Calculated properties

compound  symmetry  system  functional  remark  result
rubidium lanthanum molybdenum oxide (RbLaMo<sub>2</sub>O<sub>8</sub>)  P4/nnc, No. 126  -  DFT (r2SCAN)  -  distance to the next valence band 0.00 eV
SrAs<sub>2</sub>O<sub>6</sub>  P-31m, No. 162  -  r²SCAN+rVV10  -  net magnetic moment 0.00 μB/atom
Cr<sub>5</sub>B<sub>2</sub>P(001) surface  I4/mcm, No. 140  outermost layer a half layer of P, subsurface 2 Cr  DFT (r2SCAN)  -  surface energy 2.15 J/m2
Ta-Nb-Zn compound Ta<sub>2</sub>NbZn  P2<sub>1</sub>/m, No. 11  -  DFT (r2SCAN)  -  states at Fermi level with spin-orbit coupling 0.90 per eV per atom; cohesive energy with spin-orbit coupling 5.74 eV/atom
Sr-Cu-Ga-Al compound SrCu<sub>2</sub>Ga<sub>2</sub>Al  Cmcm, No. 63  -  DFT (r2SCAN)  -  states at the Fermi level per eV per atom of its element (Sr 4d) 0.29; states at the Fermi level per eV per atom of its element (Cu 3d) 0.064; states at the Fermi level per eV per atom of its element (Ga 4s) 0.019; states at the Fermi level per eV per atom of its element (Ga 4p) 0.25; states at the Fermi level per eV per atom of its element (Al 3p) 0.12
lanthanum yttrium sulfide (LaY<sub>3</sub>S<sub>6</sub>)  P2<sub>1</sub>/m, No. 11  at 300 K  DFT (r2SCAN)  -  lattice thermal conductivity within one 100 nm grain (a) 1.6 W/(m K); lattice thermal conductivity within one 100 nm grain (b) 3.3 W/(m K); lattice thermal conductivity within one 100 nm grain (c) 2.1 W/(m K)
Sc-Rh-Zn compound Sc<sub>5</sub>Rh<sub>6</sub>Zn  Immm, No. 71  -  DFT (r2SCAN)  -  mean Bader charge (Sc) 1.57 e; mean Bader charge (Rh) -1.34 e; mean Bader charge (Zn) 0.21 e
Hg<sub>2</sub>AsO<sub>4</sub>F  C2/c, No. 15  missing As atom, in equilibrium with the phases into which the crystal would decompose  r²SCAN with HSE06 band edges  further charges may be stable  formation energy with Fermi level at valence band top (charge +3) 1.30 eV; formation energy with Fermi level at valence band top (charge +2) 1.59 eV; formation energy with Fermi level at valence band top (charge +1) 3.14 eV; formation energy with Fermi level at valence band top (charge 0) 4.68 eV; formation energy with Fermi level at valence band top (charge -1) 6.50 eV; formation energy with Fermi level at valence band top (charge -2) 8.68 eV
silicon monotelluride (SiTe)  P-3m1, No. 164  two-dimensional structure, 1 layer  hybrid DFT (HSE06)  -  density of states within about 0.2 eV of the Fermi level 0.080 states/eV per atom
EuCuScS3  Cmcm  -  DFT (r2SCAN)  -  energy above hull 0.0 meV/atom; cohesive energy 5.01 eV/atom; density 5.06 g/cm³
C15 Co<sub>2</sub>Ti  Fd-3m, No. 227  -  PBEsol+SOC  -  density of states within about 0.4 eV of the Fermi level 1.422 states/eV per atom
silver(II) sulfate (AgSO<sub>4</sub>)  P-1, No. 2  at 300 K  DFT (r2SCAN)  -  median speed (heat carriers along the worst direction) 1.3 km/s